Compound, Space group, Theory, Remark, Result
rutile CrO₂, -, GGA-PBEsol, -, volume of the unit cell 55.63 Å³; number of formula units Z 2; volume per atom 9.271 Å³
Ru₄Sc₃Sb, R3̄m, GGA-PBEsol, -, "volume of the unit cell (hexagonal axes, 24 atoms) 380.5 Å³"
Cu₂K₄Te₅, Imm2, r²SCAN, -, volume of the unit cell 718.5 Å³; number of formula units Z 2
TiZrBa₂O₆, P4mm, GGA-PBEsol, -, volume of the unit cell 137.3 Å³; number of formula units Z 1
Sc₃Cu₅Se₇, P3, r2SCAN+rVV10, -, volume of the unit cell (Z = 2) 584.4 Å³
Y6SnSiC2, Fm-3m, GGA-PBEsol, -, volume of the unit cell (40 atoms) 880.6 Å³
Co₂YNaF₈, Cmmm, r2SCAN+U, -, volume of the unit cell (24 atoms) 322.1 Å³
Al₃Cu₄Ru, P3m1, GGA-PBEsol, -, volume of the unit cell (8 atoms) 104.9 Å³
CaSn2, P63/mmc, r2SCAN+rVV10, -, volume of the unit cell 188.5 Å³; number of atoms in the cell 6; volume per atom 31.41 Å³
ZnPt₅, Cmmm, GGA-PBEsol, -, volume of the unit cell 176.4 Å³; number of formula units Z 2
face-centered cubic Au, -, revTPSS, -, volume of the unit cell (4 atoms) 67.92 Å³
MoCu₂Se₄, I4̄2m, rVV10, -, volume of the unit cell 335.1 Å³; number of formula units Z 2; volume per atom 23.94 Å³
Ti₄Mg₂CN, P3̄m1, rev-vdW-DF2, -, volume of the unit cell 120.7 Å³; number of formula units Z 1
SnAl₂ZnP₄, I4̄2m, r²SCAN, -, volume of the unit cell (16 atoms) 344.3 Å³
VBO₃, C2/c, GGA-PBE, -, volume of the unit cell (40 atoms) 358.0 Å³
BaSrF4, Pmn21, PET-MAD-S 1.6 (machine-learned potential), -, volume of the unit cell 196.6 Å³; number of formula units Z 2; volume per atom 16.38 Å³
PbSn₃MgSe₃Te₂, Cm, GGA-PBE, -, volume of the unit cell (Z = 2) 589.4 Å³
MoTi₂, Cmcm, HSE, -, volume of the unit cell (Z = 4) 195.9 Å³; volume per atom 16.33 Å³
Zr₃N₄, P2₁/m, GGA-PBE, -, volume of the unit cell (Z = 2) 229.6 Å³
ordered In₀.₈Al₀.₂Sb, I4̄m2, r²SCAN, -, volume of the unit cell 679.5 Å³; number of atoms in the cell 20; volume per atom 33.98 Å³
MnCo2Al2Ga2, P4mm, GGA-PBEsol, -, volume of the unit cell (7 atoms) 90.50 Å³; volume per atom 12.93 Å³
TaSe₂, R3̄m, optPBE-vdW, -, volume of the unit cell (hexagonal axes) 212.1 Å³; number of formula units Z 3
CuCsBr₂, I4̄m2, r2SCAN+rVV10, -, volume of the unit cell 237.4 Å³; number of formula units Z 2
zinc-blende NiO, -, rigid-ion Morse (force field), -, volume of the unit cell 95.05 Å³; number of atoms in the cell 8
PdLa₂As₂, P6₃/mmc, WC, -, volume of the unit cell (Z = 2) 246.6 Å³
IrAlMgNaO₆, R3, r2SCAN+rVV10, -, volume of the unit cell (hexagonal axes) 299.1 Å³; number of atoms in the cell 30
Pd₃PtSr₂, R3̄m, PET-MAD-S 1.6 (machine-learned potential), -, volume of the unit cell (hexagonal axes) 363.2 Å³; number of formula units Z 3
In₂CaO₄, Cmcm, SevenNet-0 (machine-learned potential), -, volume of the unit cell 368.0 Å³; number of atoms in the cell 28
SrMg2H6, P-31m, r2SCAN+D4, -, volume of the unit cell 115.3 Å³; number of formula units Z 1
Be₂Si₂BiAs₃, C2, SevenNet-l3i5 (machine-learned potential), -, volume of the unit cell (16 atoms) 341.5 Å³; volume per atom 21.35 Å³
D0a Ni₃Mo, -, EAM (force field), doubtful: it relaxed to a cell whose proportions differ from the given one's by over 8%, volume of the unit cell 95.68 Å³; number of atoms in the cell 8
Cu₂SrO₂, I4₁/amd, CHGNet 0.3.0 (machine-learned potential), -, volume of the unit cell 299.0 Å³; number of formula units Z 4